Computed values

Calculations on AlAsTe (space group No. 29) (300 K) with r2SCAN yield a Λ_median of heat-carrying phonons of 39 nm, a κ-weighted median phonon speed of 2.3 km s⁻¹ and a median relaxation time of heat-carrying phonons of 18 ps. With r²SCAN+rVV10, we obtain for SbSrY (space group No. 139) a shear modulus G of 26.3 GPa, a Young's modulus of elasticity of 65.2 GPa, a Poisson's ratio (μ) of 0.24, a mass density of 4.98 g/cm³, a K of 41.5 GPa and an A^U of 0.22.